Computed values

We ran r2SCAN+U on a (112)-oriented surface of tetragonal barium cobalt vanadate (BaCo2V2O8) in #142 (a half-occupied layer of O termination above O, a half-occupied layer of Ba2O2, V, Co, a half-occupied layer of O and O) and found that its specific surface energy is 0.8 J m-2.

We ran r2SCAN on orthorhombic Ga2AlN3 (110) in #36 and found that its specific surface energy is 2.1 J m-2.

When tetragonal Y4TaN5 (001) in #79 is calculated with r2SCAN, the specific surface energy is 1.1 J m-2.

When rhombohedral SrSc6Hf7N14 (10-11) in #148 is calculated with r2SCAN, the specific surface energy is 1.7 J m-2.

We ran r2SCAN on orthorhombic YPdZn (210) in #62 (Pd termination above Y) and found that its specific surface energy is 1.1 J m-2.

When monoclinic PdAuBi4 (010) in #14 (13.6 Å thick) is calculated with OFR2 (remark: doubtful: it includes the strain energy of another functional's geometry), the specific surface energy is 0.4 J m-2.

We ran r2SCAN+U on tetragonal ScZrMoO6 (110) in #102 (O termination above 2 O) and found that its specific surface energy is 0.9 J m-2.

When orthorhombic PtNi2 (001) in #63 (9.2 Å thick) is calculated with HSE06 (remark: doubtful: it includes the strain energy of another functional's geometry), the specific surface energy is 1.7 J m-2.

We ran PBEsol on trigonal BaMgZn2Ga2 (11-20) in #164 (6.6 Å thick) and found that its specific surface energy is 0.8 J m-2.

We ran SevenNet-0 (machine-learned potential) on the (100) surface of Pt7Ni4 in P-1 (9.1 Å film) and found that its specific surface energy is 1.8 J m-2.

We ran r2SCAN on rhombohedral Y3BiO6 (11-23) in #148 and found that its specific surface energy is 1.0 J m-2.

We ran HSEsol on orthorhombic AuAg (110) in #51 (12.2 Å thick) (remark: doubtful: it includes the strain energy of another functional's geometry) and found that its specific surface energy is 1.2 J m-2.